Calculated properties

NiNbB₂(101) surface (Pnma) (top layer 2 Ni, then 2 B) was studied in DFT-r2SCAN, where its surface relaxation Δz of the outer Ni atoms (relative to the slab center, outward positive) equals -0.07 angstrom.

Within r2SCAN+rVV10, the (10-1) surface of In3BiTe (P21/m) (ending in In over Te) is found to have a surface relaxation Δz of the outer In atoms (relative to the slab center, outward positive) of -2.18 angstrom.

Al₂Mn(001) surface (Cmcm) (top layer Al2Mn, then Al2Mn) was studied in DFT-r2SCAN, where its surface relaxation Δz of the outer Mn atoms (relative to the slab center, outward positive) equals -0.03 angstrom and its surface relaxation Δz of the outer Al atoms (relative to the slab center, outward positive) equals 0.07 angstrom.

Within r2SCAN+rVV10, rock salt lanthanum monobismuthide(100) surface (top layer LaBi, then LaBi) is found to have a surface relaxation Δz of the outer La atoms (relative to the slab center, outward positive) of -0.10 angstrom and a surface relaxation Δz of the outer Bi atoms (relative to the slab center, outward positive) of 0.05 angstrom.

SbS₂(110) surface (C2/m) (top layer Sb, then SbS) was studied in r2SCAN+rVV10, where its surface relaxation Δz of the outer Sb atoms (relative to the slab center, outward positive) equals -0.32 angstrom.

Within DFT-r2SCAN, Ni₃La₂(110) surface (Cmce) (top layer half a plane of Ni, then LaNi) is found to have a surface relaxation Δz of the outer Ni atoms (relative to the slab center, outward positive) of -0.56 angstrom.

Within DFT-r2SCAN, YbNdS₃(100) surface (Cmcm) (top layer YbNdS3, then YbNdS3) is found to have a surface relaxation Δz of the outer Nd atoms (relative to the slab center, outward positive) of -0.23 angstrom and a surface relaxation Δz of the outer Yb atoms (relative to the slab center, outward positive) of -0.23 angstrom.